Simulation summary

[PBE] InAlO₃ in R32, #155: conventional cell volume (hexagonal axes) = 327.3 Å³, number of formula units Z = 6
[r2SCAN+D3(BJ)] CdSnO₃ in R3c, #161: conventional cell volume (hexagonal axes, 30 atoms) = 368.3 Å³
[r2SCAN] NaSc₃O₃N in Pm3̄m, #221: conventional cell volume = 87.52 Å³, number of atoms in the cell = 8, volume per atom = 10.94 Å³
[HSE06] Y2ScInN4 in Pmmm: conventional cell volume = 106.4 Å³, number of atoms in the cell = 8
[r2SCAN+rVV10] orthorhombic ZnSnN₂ in Pna2₁, #33: conventional cell volume = 213.8 Å³, number of atoms in the cell = 16
[PBEsol] La₂Sc₂BiSb in I4mm, #107: conventional cell volume = 339.6 Å³, number of atoms in the cell = 12
[PET-MAD-S 1.6 (machine-learned potential)] NaGaIn₂Cl₆ in R3̄, #148: conventional cell volume (hexagonal axes, 30 atoms) = 782.0 Å³, volume per atom = 26.07 Å³
[LDA] Co₂O₃ in Ia3̄, #206: conventional cell volume = 669.4 Å³, number of formula units Z = 16
[r2SCAN] La₂Pt₃ in P4/mbm, #127: conventional cell volume (Z = 2) = 230.6 Å³
[r2SCAN] BaCdO2 in R-3m: conventional cell volume (hexagonal axes, Z = 3) = 199.7 Å³
[r2SCAN] La₂CuZn in P4/mmm, #123: conventional cell volume = 101.5 Å³, number of atoms in the cell = 4
[r2SCAN] Sr₃CoNbN₄ in P1̄, #2: conventional cell volume (72 atoms) = 1306 Å³
[optB88-vdW] ordered Hf₀.₂₅Zr₀.₇₅Si₀.₅Ge₀.₅ in Pm, #6: conventional cell volume = 147.4 Å³, number of atoms in the cell = 8
[PBEsol] SnHg₂Zn₃Se₆ in C2, #5: conventional cell volume = 505.7 Å³, number of formula units Z = 2
[PBEsol] ZrAuCuSn in F-43m: conventional cell volume = 289.1 Å³, number of atoms in the cell = 16, volume per atom = 18.07 Å³
[SevenNet-l3i5 (machine-learned potential)] Ba₂LiAuO₄ in P4/mmm, #123: conventional cell volume (Z = 1) = 133.7 Å³, volume per atom = 16.71 Å³
[PET-MAD-S 1.6 (machine-learned potential)] In₅Ga₃N₈ in Cmm2, #35: conventional cell volume = 444.6 Å³, number of formula units Z = 2
[r2SCAN+rVV10] Cs4TiSiAs4 in I222: conventional cell volume = 706.6 Å³, number of formula units Z = 2
[PBEsol] LaY₅Sn₃N₂ in Imm2, #44: conventional cell volume (22 atoms) = 547.8 Å³
[SevenNet-l3i5 (machine-learned potential)] LaAu2InO4 in C2/m: conventional cell volume = 283.5 Å³, number of atoms in the cell = 16
[TM] ScTiP2 in R-3m: conventional cell volume (hexagonal axes, 12 atoms) = 200.0 Å³
[r2SCAN] ZnGa2SiO6 in Pbcm: conventional cell volume (80 atoms) = 804.8 Å³
[HSEsol] TaW₂Cr in Imm2, #44: conventional cell volume = 119.4 Å³, number of formula units Z = 2, volume per atom = 14.93 Å³
[r2SCAN] CsNa₂BN₂ in I4/mmm, #139: conventional cell volume = 199.2 Å³, number of atoms in the cell = 12